r2SCAN+rVV10 shifted to the HSE06 gap predicts that CsGaAsH (space group P3m1) has a theoretical absorption edge offset above E_g of 0.01 eV, an optical absorption edge at 10 μm⁻¹ (direct transitions only) of 2.14 eV, an optical absorption coefficient for vertical transitions at a wavelength of 589 nm of 8.5 per μm and a η_max of an ideal 0.5 μm thick solar cell (direct transitions only) of 27.7 %. LDA gives W3TiN4 (space group Pm) (remark: doubtful: it includes the strain energy of another functional's geometry) a formation energy per atom of -0.8 eV/atom.